DFT results

Crystal	Symmetry	Theory	Optical absorption per unit volume of a small spherical particle in water between 400 and 700 nm [μm²/μm³]	Optical absorption per unit volume of a small spherical particle in water between 700 and 1350 nm [μm²/μm³]
orthorhombic Zn5Cu5Y2	Pmmm	r2SCAN meta-GGA	31	3.4
orthorhombic ZnAg2Sr	Cmcm	r2SCAN meta-GGA	26	4.1
rhombohedral Pt2ThAc	R-3m	r2SCAN meta-GGA	23	3.5
pyrite-type copper ditelluride	-	r2SCAN meta-GGA	19	7.6
orthorhombic Zr2LaSi4	Immm	r2SCAN meta-GGA	16	4.7
K6InSn2	R-3m	r2SCAN meta-GGA	20	5.2
Pd2AgAu	P4/mmm	r2SCAN meta-GGA	20	5.4
Ca2PtB10	Pbam	r2SCAN meta-GGA	11	1.7
monoclinic Ga2Zn3Ag3	C2/m	r2SCAN meta-GGA	9.3	2.4
cubic ZnNiCoFe	F-43m	r2SCAN meta-GGA	13	5.7
hexagonal AuCuTa	P-6m2	r2SCAN meta-GGA	11	2.9
rhombohedral La8GeP3Te4	R-3m	r2SCAN+rVV10	9.6	12
tetragonal Sn3AuIr4La2	P-4m2	r2SCAN meta-GGA	16	4.9
orthorhombic AlGaYLa	Amm2	r2SCAN meta-GGA	17	6.3
tetragonal In2Zn2Sr	I4/mmm	r2SCAN meta-GGA	15	7.1
Ti6In2H	Fm-3m	r2SCAN meta-GGA	17	5.1
S-Al2CuMg	-	r2SCAN meta-GGA	8.1	4.1
tetragonal ordered Zr0.25Ti0.75Fe	P4/mmm	r2SCAN meta-GGA	12	6.5
tetragonal ZnMg2SrGe	I4mm	r2SCAN meta-GGA	17	5.9
Sc6MnGa2	P-62m	r2SCAN meta-GGA	19	6.7
rhombohedral TaHfCN	R3m	r2SCAN meta-GGA	38	3.1
monoclinic Ir2RhAc4	C2/m	r2SCAN meta-GGA	14	6.2
tetragonal IrNiSb	P4/nmm	r2SCAN meta-GGA	15	4.4
hexagonal zirconium monophosphide	-	r2SCAN meta-GGA	17	5.5
hexagonal Ni3YB2	P6/mmm	r2SCAN meta-GGA	21	6.8
tetragonal Ni9CrZr2	P4/mmm	r2SCAN meta-GGA	8.5	2.3
rhombohedral Ga2PdLa	R-3m	r2SCAN meta-GGA	23	6.6
Sc4Rh2CuZn	R-3m	r2SCAN meta-GGA	21	9.2
monoclinic Al3Ir2Ba2	C2/m	r2SCAN meta-GGA	21	6.4
cubic ordered V2W0.5Mo0.5	F-43m	r2SCAN meta-GGA	9.1	3.1
orthorhombic AuRh2Mg3	Cmmm	r2SCAN meta-GGA	21	4.7
monoclinic RhSrSi2	P21/m	r2SCAN meta-GGA	16	6.0